DFT results

magnesium peroxide (MgO₂) (space group Pnnm, No. 58) / r2SCAN+rVV10 / average surface energy of the equilibrium crystal shape: 1.17 J/m² / area fraction of the dominant facet family in the Wulff shape: 70 % / degree of flatness of the equilibrium particle shape: 1.23 / particle elongation (Gibbs–Wulff construction): 1.05 / equilibrium morphology sphericity: 0.80 / ΔEf (5 nm particle): -1.798 eV atom⁻¹
NaLiSiB₃ (space group R3̄m, No. 166) / r2SCAN+rVV10 / average surface energy of the equilibrium crystal shape: 0.74 J/m² / area fraction of the dominant facet family in the Wulff shape: 68 % / degree of flatness of the equilibrium particle shape: 3.89 / particle elongation (Gibbs–Wulff construction): 1 / equilibrium morphology sphericity: 0.67 / ΔEf (5 nm particle): -0.058 eV atom⁻¹
high-temperature barium metasilicate / r2SCAN meta-GGA / average surface energy of the equilibrium crystal shape: 0.69 J/m² / area fraction of the dominant facet family in the Wulff shape: 39 % / degree of flatness of the equilibrium particle shape: 1.54 / particle elongation (Gibbs–Wulff construction): 1.1 / equilibrium morphology sphericity: 0.87 / ΔEf (5 nm particle): -3.132 eV atom⁻¹
Ba₇B₃₀ (space group P4/mmm, No. 123) / r2SCAN+rVV10 / average surface energy of the equilibrium crystal shape: 0.81 J/m² / area fraction of the dominant facet family in the Wulff shape: 72 % / degree of flatness of the equilibrium particle shape: 4.93 / particle elongation (Gibbs–Wulff construction): 1 / equilibrium morphology sphericity: 0.62 / ΔEf (5 nm particle): -0.323 eV atom⁻¹